Calculated properties

| formula | symmetry | method | magnetic moment [μB/atom] |
|---|---|---|---|
| monoclinic Na4CrV3O8 | C2/m | r²SCAN+U | 0.06 |